Computed values

r2SCAN+D4 gives (PHClF)(PClF2) (space group P1) a volumetric mass density of 1.91 g cm⁻³ and an energy above the lowest-energy combination of other phases of 109 meV atom⁻¹.